| formula | functional | valence offset (film less substrate) [eV] | conduction offset (film less substrate) [eV] |
|---|---|---|---|
| R-3 ZnPtF6(11-20) on R3c LiNbO3(11-20) | r²SCAN+rVV10 with HSE06 band edges | -0.92 | -1.69 |